First-principles data

Calculations on monoclinic BeLa₂O₄ in No. 14 with PBE0 yield a bandgap calculated with the PBE0 hybrid functional of 6.28 eV.